First-principles data

Crystal & Space group & Functional & Result \\
\hline
C10H11NO4 & P-1 & r2SCAN+rVV10 & hole mass (at 8° from [1−11]) 2.8 m_e; hole mass (at 23° from [111]) 5.3 m_e; hole mass (at 16° from [10−1]) 16 m_e \\
K3TaTeSe3 & R3m & r2SCAN+rVV10 & hole mass (in the ab plane) 1.7 m_e; hole mass (along c) 1.2 m_e \\
Al2La6SiSe14 & P3 & r2SCAN+rVV10 & hole mass (in the ab plane) 1.6 m_e; hole mass (along c) 0.36 m_e \\
C10H24Br2GeP2 & C2/c & r2SCAN+rVV10 & hole mass (along [101]) 6.4 m_e \\
Zn2MoO7Se & P21 & r²SCAN & hole mass (at 40° from c) 3.0 m_e; hole mass (along b) 7.5 m_e; hole mass (at 40° from the normal to the bc plane) 8.2 m_e \\
C5H7N9 & Pc & r2SCAN+rVV10 & hole mass (along b) 6.8 m_e; hole mass (at 4° from c) 9.2 m_e; hole mass (at 4° from the normal to the bc plane) 48 m_e \\
C7H16ClNO4 & P21 & r2SCAN+rVV10 & hole mass (along b) 5.5 m_e; hole mass (along a) 13 m_e \\
MoCaF5 & C2/c & r2SCAN+U & hole mass (along c) 1.7 m_e; hole mass (normal to the bc plane) 27 m_e; hole mass (along b) 38 m_e \\
GeSi15 & P-1 & r²SCAN & hole mass (at 11° from c) 0.32 m_e; hole mass (at 21° from the normal to the ac plane) 0.32 m_e; hole mass (at 37° from a) 0.33 m_e \\
GaCrTaO6 & P42nm & r2SCAN+U & hole mass (in the ab plane) 2.2 m_e; hole mass (along c) 4.1 m_e \\
CdZnSi2P4 & I-4 & r²SCAN & hole mass (in the ab plane) 0.61 m_e; hole mass (along c) 0.51 m_e \\
Mg2HfZrN4 & P2/m & r²SCAN & hole mass (along c) 0.85 m_e; hole mass (along b) 0.86 m_e; hole mass (normal to the bc plane) 0.90 m_e \\
IrSnSe & P21/c & r²SCAN & hole mass (at 4° from the normal to the ab plane) 0.29 m_e; hole mass (at 4° from a) 0.46 m_e; hole mass (along b) 0.49 m_e \\
HgCuNa2F8 & P-1 & r²SCAN & hole mass (at 9° from [1−10]) 15 m_e; hole mass (along [11−1]) 29 m_e \\
silicon dioxide & Cm & r²SCAN & hole mass (along b) 28 m_e \\
YTlGeS4 & P21/m & r2SCAN+rVV10 & hole mass (along b) 0.51 m_e; hole mass (normal to the ab plane) 3.1 m_e; hole mass (along a) 3.6 m_e \\
LaCmS3 & Pnma & r²SCAN & hole mass (along a) 0.90 m_e; hole mass (along c) 1.3 m_e; hole mass (along b) 1.3 m_e \\
K3SeO4F & I4/mcm & r²SCAN & hole mass (in the ab plane) 3.1 m_e; hole mass (along c) 7.3 m_e \\
V4O3F9 & P1 & r2SCAN+U & hole mass (at 4° from [110]) 2.3 m_e; hole mass (at 6° from [1−10]) 5.9 m_e \\
weberite (AlMgNa2F7) & - & r²SCAN & hole mass (along b) 5.5 m_e; hole mass (along a) 7.2 m_e \\
ZnSrRbF6 & Imma & r²SCAN & hole mass (along a) 1.3 m_e; hole mass (along c) 9.6 m_e; hole mass (along b) 12 m_e \\
Au5Rb4Fr & P4/mmm & r²SCAN & hole mass (in the ab plane) 0.22 m_e; hole mass (along c) 0.21 m_e \\
Fe(SeO4)F & P-1 & r2SCAN+U & hole mass (at 18° from [1−1−1]) 2.5 m_e; hole mass (at 12° from [110]) 4.7 m_e; hole mass (at 4° from [01−1]) 13 m_e \\
SrCa4Se5 & C2/m & r2SCAN+rVV10 & hole mass (at 14° from [101]) 0.76 m_e; hole mass (along b) 0.77 m_e; hole mass (at 6° from [10−1]) 0.78 m_e \\